DFT results

Calculations on tetragonal BeCd4Te5 (space group I-4) (temperature: 900, bands: hse06, doping: 19) with Boltzmann transport at a constant relaxation time (r2SCAN's bands fitted to HSE06's, with spin-orbit coupling) yield a CRTA Seebeck coefficient α at 900 K for 10¹⁹ cm⁻³ electron doping of -190 μV/K, an electron conductivity effective mass at 900 K and a carrier concentration of 10¹⁹ cm⁻³ of 0.16 m_0, an n-type complexity factor Nv*K* at 900 K and n = 10¹⁹ cm⁻³ of 0.8, an n-type PF_max (900 K, τ = 10 fs) of 6.7 μW/(cm K²), a peak thermoelectric power factor (PF) for electrons along the most favorable axis at 900 K with a constant relaxation time of 10 fs of 6.8 μW/(cm K²) and an n-type power factor anisotropy at 900 K (best-axis peak over worst-axis value at the same doping) of 1.0.